{"formula": "tetragonal CrRh6Ru", "sg": "P4/mmm, #123", "xc": "SevenNet-l3i5 (machine-learned potential)", "E_f [eV atom⁻¹]": -0.05}